According to DFT (PBE), GaAlSe3 (R-3) has a unit cell volume (hexagonal axes) of 652.0 Å³, a number of formula units Z of 6 and a volume per atom of 21.73 Å³.